{"compound": "GaZnTiZr", "space_group": "I-4m2", "system": "-2.4% (001) biaxial strain", "method": "PBEsol+DMFT", "electronic heat capacity coefficient γ [mJ/(mol K²)]": 8.956}
{"compound": "SnAlHf4C2", "space_group": "P-6m2", "method": "r2SCAN", "energy above hull [meV/atom]": 25, "cohesive energy [eV/atom]": 6.75, "states at Fermi level [per eV per atom]": 0.31, "unenhanced Sommerfeld coefficient [mJ/(mol K²)]": 5.76, "density [g/cm³]": 10.84, "formation energy with spin-orbit coupling [eV/atom]": -0.807}
{"compound": "Fe3Rh5", "space_group": "Cmmm", "method": "r2SCAN", "energy above hull [meV/atom]": 62, "cohesive energy [eV/atom]": 5.27, "states at Fermi level [per eV per atom]": 0.65, "unenhanced Sommerfeld coefficient [mJ/(mol K²)]": 12.24, "density [g/cm³]": 10.47}
{"compound": "Au4CoRu4", "space_group": "I4/mmm", "system": "-3.6% (100) biaxial strain", "method": "PBEsol+DMFT", "electronic heat capacity coefficient γ [mJ/(mol K²)]": 65.448}
{"compound": "Pd3HfMg2", "space_group": "P4/mmm", "method": "r2SCAN", "energy above hull [meV/atom]": 18, "cohesive energy [eV/atom]": 4.38, "states at Fermi level [per eV per atom]": 0.47, "unenhanced Sommerfeld coefficient [mJ/(mol K²)]": 6.72, "density [g/cm³]": 8.98, "formation energy with spin-orbit coupling [eV/atom]": -0.700}
{"compound": "In2Au3Sb2", "space_group": "C2/m", "method": "r2SCAN", "energy above hull [meV/atom]": 10, "cohesive energy [eV/atom]": 3.05, "states at Fermi level [per eV per atom]": 0.37, "unenhanced Sommerfeld coefficient [mJ/(mol K²)]": 6.09, "density [g/cm³]": 10.49, "formation energy with spin-orbit coupling [eV/atom]": -0.185}
{"compound": "Rh2FeV", "space_group": "I4/mmm", "method": "r2SCAN", "energy above hull [meV/atom]": 21, "cohesive energy [eV/atom]": 5.38, "states at Fermi level [per eV per atom]": 0.82, "unenhanced Sommerfeld coefficient [mJ/(mol K²)]": 7.76, "density [g/cm³]": 9.78}
{"compound": "Zn6Ag5Mg", "space_group": "Immm", "method": "r2SCAN", "energy above hull [meV/atom]": 42, "cohesive energy [eV/atom]": 2.11, "states at Fermi level [per eV per atom]": 0.24, "unenhanced Sommerfeld coefficient [mJ/(mol K²)]": 6.7, "density [g/cm³]": 8.42}
{"compound": "Co3Mo", "space_group": "R-3m", "method": "PBEsol+DMFT", "electronic heat capacity coefficient γ [mJ/(mol K²)]": 18.428}
{"compound": "WP4", "space_group": "C2/c", "method": "r2SCAN", "energy above hull [meV/atom]": 0.0, "cohesive energy [eV/atom]": 4.60, "states at Fermi level [per eV per atom]": 0.08, "unenhanced Sommerfeld coefficient [mJ/(mol K²)]": 0.95, "density [g/cm³]": 6.28, "formation energy with spin-orbit coupling [eV/atom]": -0.280}
{"compound": "GaRhIrCa2", "space_group": "C2", "method": "PBEsol+DMFT", "electronic heat capacity coefficient γ [mJ/(mol K²)]": 4.610}
{"compound": "Al5Ba3", "space_group": "P63/mmc", "method": "r2SCAN", "isochoric heat capacity (50 K) [J/(mol K)]": 75.2, "isochoric heat capacity (100 K) [J/(mol K)]": 135.2, "isochoric heat capacity (200 K) [J/(mol K)]": 177.6, "isochoric heat capacity (298 K) [J/(mol K)]": 188.8, "isochoric heat capacity (600 K) [J/(mol K)]": 196.8, "isochoric heat capacity (1000 K) [J/(mol K)]": 198.4}
{"compound": "Zr2Fe2Al", "space_group": "Immm", "system": "-3% uniaxial strain along [100]", "method": "PBEsol+DMFT", "electronic heat capacity coefficient γ [mJ/(mol K²)]": 13.225}
{"compound": "RhAcBr", "space_group": "R-3m", "method": "r²SCAN+rVV10", "energy above hull [meV/atom]": 25, "cohesive energy [eV/atom]": 5.11, "states at Fermi level [per eV per atom]": 0.22, "unenhanced Sommerfeld coefficient [mJ/(mol K²)]": 1.53, "density [g/cm³]": 7.49, "formation energy with spin-orbit coupling [eV/atom]": -1.398}
{"compound": "AlAg6F8", "space_group": "P-3m1", "method": "r2SCAN", "energy above hull [meV/atom]": 119, "cohesive energy [eV/atom]": 3.58, "states at Fermi level [per eV per atom]": 0.09, "unenhanced Sommerfeld coefficient [mJ/(mol K²)]": 3.3, "density [g/cm³]": 6.10}
{"compound": "CrW5", "space_group": "Cmmm", "method": "r2SCAN", "energy above hull [meV/atom]": 92, "cohesive energy [eV/atom]": 7.13, "states at Fermi level [per eV per atom]": 0.45, "unenhanced Sommerfeld coefficient [mJ/(mol K²)]": 6.36, "density [g/cm³]": 17.64, "formation energy with spin-orbit coupling [eV/atom]": 0.097}
{"compound": "aluminium vanadate (AlVO4)", "space_group": "Cmcm", "method": "r2SCAN", "vibrational entropy (50 K) [J/(mol K)]": 1.8, "vibrational entropy (100 K) [J/(mol K)]": 12.6, "vibrational entropy (200 K) [J/(mol K)]": 48.0, "vibrational entropy (298 K) [J/(mol K)]": 82.8, "vibrational entropy (600 K) [J/(mol K)]": 166.2, "vibrational entropy (1000 K) [J/(mol K)]": 237.0}
{"compound": "a-Zr0.6La0.4O1.096N0.47", "method": "r²SCAN+rVV10", "remark": "a learned potential made the glass", "vibrational entropy at 300 K [k_B per atom]": 2.67, "zero-point energy [meV/atom]": 60.3}
{"compound": "Ta2NiZn3", "space_group": "P63/mmc", "method": "r2SCAN", "energy above hull [meV/atom]": 40, "cohesive energy [eV/atom]": 4.32, "states at Fermi level [per eV per atom]": 0.62, "unenhanced Sommerfeld coefficient [mJ/(mol K²)]": 8.82, "density [g/cm³]": 12.15, "formation energy with spin-orbit coupling [eV/atom]": -0.161}
{"compound": "Zn4Pt2Y", "space_group": "P42/mnm", "method": "r2SCAN", "energy above hull [meV/atom]": 0.0, "cohesive energy [eV/atom]": 3.77, "states at Fermi level [per eV per atom]": 0.33, "unenhanced Sommerfeld coefficient [mJ/(mol K²)]": 5.53, "density [g/cm³]": 10.5, "formation energy with spin-orbit coupling [eV/atom]": -0.703}
{"compound": "Ti11Fe5Ca16O47", "space_group": "P1", "method": "r²SCAN+U", "energy above hull [meV/atom]": 28, "states at Fermi level [per eV per atom]": 0.05, "unenhanced Sommerfeld coefficient [mJ/(mol K²)]": 10.3, "density [g/cm³]": 4.09}
{"compound": "V12CrSi3", "space_group": "Pmmm", "method": "r2SCAN", "energy above hull [meV/atom]": 15, "cohesive energy [eV/atom]": 4.97, "states at Fermi level [per eV per atom]": 0.97, "unenhanced Sommerfeld coefficient [mJ/(mol K²)]": 36.6, "density [g/cm³]": 6.06}
{"compound": "TiLa3Sb5", "space_group": "P63/mcm", "method": "r²SCAN+rVV10", "energy above hull [meV/atom]": 0.0, "cohesive energy [eV/atom]": 4.69, "states at Fermi level [per eV per atom]": 0.31, "unenhanced Sommerfeld coefficient [mJ/(mol K²)]": 6.57, "density [g/cm³]": 7.16, "formation energy with spin-orbit coupling [eV/atom]": -1.193}
{"compound": "CrCu2Se4", "space_group": "Aem2", "method": "PBEsol+DMFT", "electronic heat capacity coefficient γ [mJ/(mol K²)]": 40.614}